DFT results

* Co21Ga0.5Cr1.5B6 (space group Fm-3m), random alloy: r2SCAN ΔH_mix -1.9 meV atom⁻¹, enthalpic interaction parameter -0.146 eV per shared site, net spin magnetization 0.84 μB per atom, D_calc 8.38 g/cm^3, volume in excess of the Vegard's law prediction 0.0 %
* Sc5Ge2.25Si0.75 (space group P63/mcm), random alloy: r2SCAN ΔH_mix -0.2 meV atom⁻¹, enthalpic interaction parameter -0.002 eV per shared site, D_calc 4.25 g/cm^3, volume in excess of the Vegard's law prediction 0.0 %
* Ge0.886Pb0.114Te (space group #225), configurationally random alloy: r2SCAN+rVV10 (remark: The cell didn't keep the structure that is given, since the atoms of one kind of site moved 0.17 Å together, so its values are those of a distorted form) ΔH_mix -8.4 meV atom⁻¹, enthalpic interaction parameter -0.166 eV per shared site, D_calc 6.34 g/cm^3, volume in excess of the Vegard's law prediction 4.4 %
* Bi1.75Gd0.25Sn2O7 (space group #227), configurationally random alloy: r2SCAN (remark: The cell didn't keep the structure that is given, since the atoms of one kind of site moved 0.34 Å together, so its values are those of a distorted form) ΔH_mix -16.3 meV atom⁻¹, enthalpic interaction parameter -0.819 eV per shared site, net spin magnetization 0.00 μB per atom, D_calc 8.21 g/cm^3, volume in excess of the Vegard's law prediction 2.3 %
* Mo0.25Nb1.75O5 (space group #15), configurationally random alloy: r2SCAN ΔH_mix 9.4 meV atom⁻¹, enthalpic interaction parameter 0.302 eV per shared site, net spin magnetization 0.04 μB per atom, D_calc 5.27 g/cm^3, volume in excess of the Vegard's law prediction 0.0 %
* Ni0.125Zn0.875O (space group #186), configurationally random alloy: r2SCAN ΔH_mix 40.3 meV atom⁻¹, enthalpic interaction parameter 0.737 eV per shared site, D_calc 5.68 g/cm^3, volume in excess of the Vegard's law prediction 2.7 %
* Rh0.5Co0.5Ga (space group #221), configurationally random alloy: r2SCAN ΔH_mix 12.7 meV atom⁻¹, enthalpic interaction parameter 0.102 eV per shared site, D_calc 9.83 g/cm^3, volume in excess of the Vegard's law prediction 1.2 %
* Nb3Te0.5Rh0.5 (space group #223), configurationally random alloy: r2SCAN ΔH_mix 33.3 meV atom⁻¹, enthalpic interaction parameter 0.533 eV per shared site, D_calc 9.24 g/cm^3, volume in excess of the Vegard's law prediction 0.2 %
* Gd2Ti0.5Ru1.5O7 (space group #227), configurationally random alloy: r2SCAN ΔH_mix 8.6 meV atom⁻¹, enthalpic interaction parameter 0.251 eV per shared site, D_calc 7.49 g/cm^3, volume in excess of the Vegard's law prediction 0.1 %
* Pb0.867Sn0.133Se (space group Fm-3m), random alloy: r2SCAN+rVV10 ΔH_mix 2.0 meV atom⁻¹, enthalpic interaction parameter 0.035 eV per shared site, D_calc 7.94 g/cm^3, volume in excess of the Vegard's law prediction 0.1 %
* Zn0.75Mg0.25SiP2 (space group #122), configurationally random alloy: r2SCAN ΔH_mix 9.4 meV atom⁻¹, enthalpic interaction parameter 0.200 eV per shared site, D_calc 3.11 g/cm^3, volume in excess of the Vegard's law prediction 0.0 %
* GeSe0.104S0.896 (space group #62), configurationally random alloy: r2SCAN+rVV10 ΔH_mix 2.0 meV atom⁻¹, enthalpic interaction parameter 0.042 eV per shared site, D_calc 4.25 g/cm^3, volume in excess of the Vegard's law prediction 0.4 %